Calculated properties

r²SCAN+U gives V₃O₅F [Pm, No. 6] a mean Bader charge on vanadium atoms of 2.16 e, a mean Bader charge on oxygen atoms of -1.14 e and a mean Bader charge on fluorine atoms of -0.77 e.
DFT (r2SCAN) gives CaSe₂O₅ [Pbcn, No. 60] a mean Bader charge on calcium atoms of 1.66 e, a mean Bader charge on selenium atoms of 2.08 e and a mean Bader charge on oxygen atoms of -1.16 e.
DFT (r2SCAN) predicts that Hf₂NiRuSb₂ [I4̄2d, No. 122] has a mean Bader charge on hafnium atoms of 1.61 e, a mean Bader charge on nickel atoms of -0.94 e, a mean Bader charge on ruthenium atoms of -1.36 e and a mean Bader charge on antimony atoms of -0.46 e.
DFT (r2SCAN) gives CeIr₂Sn₂ [P4/nmm, No. 129] a mean Bader charge on cerium atoms of 1.64 e, a mean Bader charge on iridium atoms of -1.32 e and a mean Bader charge on tin atoms of 0.51 e.